DFT-PBEsol predicts that the (100) surface of Sr2CuOsO6 (space group I4/m) (8.0 Å film) (remark: doubtful: the cell isn't fully relaxed) has a computed VBM–CBM gap of 0.00 eV. DFT-HSE06 predicts that LiTlHgS2 (space group C2/m) has a computed VBM–CBM gap of 1.72 eV.